Simulation summary

1. YZr2Ga9 (P4/mmm): DFT-r2SCAN unscreened plasma energy of free electrons 6.02 eV, lowest plasmon 14.87 eV, plasmonic quality −ε1/ε2 at 633 nm 0.14, sunlight absorbed by an opaque piece 31 %, daylight through a 10 nm film 17 %, width of hyperbolic range 0.00 eV